Calculated properties

compound; symmetry; expt.; functional; result
Al2Ce; Fd-3m; ordered moment 0.89 μB (for Ce, maximum value in modulated-moment structure); MS2; m_spin(Ce) 0.91 Bohr magnetons
Co3CeB2; P6/mmm; -; HSE06+D3; "m_spin(Ce) 0.91 Bohr magnetons; m_spin(Co) 1.24 Bohr magnetons"